Simulation summary

When K2S2O5 (P21/m) is calculated with r2SCAN, the conventional cell volume (Z = 2) is 316.1 Å³ and the volume per atom is 17.56 Å³. We ran PBE+D3(BJ) on NbMo3S8 (niobium molybdenum sulfide) (Imm2) and found that its unit cell volume is 420.0 Å³ and its number of atoms in the cell is 24. When cobalt arsenide sulfide (Pca21) is calculated with r²SCAN+rVV10, the unit cell volume (12 atoms) is 170.3 Å³. When ZrSn2Te6 (zirconium tin telluride) (C2/m) is calculated with LDA, the volume of the unit cell is 539.7 Å³, the number of atoms in the cell is 18 and the volume per atom is 29.98 Å³. When Eu7GdEr8Te16 (europium gadolinium erbium telluride) (R-3m) is calculated with r²SCAN+rVV10, the cell volume V (hexagonal axes, 96 atoms) is 2904 Å³. When Sr2AlPaO6 (strontium aluminum protactinium oxide) (I4/m) is calculated with r2SCAN, the unit cell volume is 266.2 Å³, the number of formula units Z is 2 and the volume per atom is 13.31 Å³. When magnesium silicon diphosphide (Cm) is calculated with TM, the volume of the unit cell (16 atoms) is 329.9 Å³. When chalcopyrite TlCuSe2 is calculated with OFR2, the cell volume V (16 atoms) is 402.1 Å³. When Ba2Sc2O5 (barium scandium oxide) (Ima2) is calculated with r2SCAN, the volume of the conventional unit cell (Z = 4) is 587.2 Å³ and the volume per atom is 16.31 Å³. We ran PBEsol on Ta5Au intermetallic (Cmmm) and found that its cell volume V is 209.3 Å³, its number of formula units Z is 2 and its volume per atom is 17.44 Å³. When In3GaO6 (R3) is calculated with MACE-MPA-0+D3(BJ) (machine-learned potential), the volume of the conventional unit cell (hexagonal axes) is 363.4 Å³ and the number of formula units Z is 3. We ran optPBE-vdW on rubidium auride (Fm-3m) and found that its unit-cell volume is 351.5 Å³ and its number of formula units Z is 4. We ran r2SCAN on La2Mo2C3 (lanthanum molybdenum carbide) (C2/m) and found that its unit cell volume is 231.6 Å³, its number of formula units Z is 2 and its volume per atom is 16.55 Å³. We ran r2SCAN on Gd15BiO24 (R3) and found that its conventional cell volume (hexagonal axes, Z = 3) is 1888 Å³. We ran r2SCAN on La2Hf2O5Se2 (I4/mmm) and found that its cell volume V (Z = 2) is 405.8 Å³. When (SBrF2)(AsF6) (P21) is calculated with r²SCAN+D4, the volume of the conventional unit cell (Z = 2) is 342.1 Å³.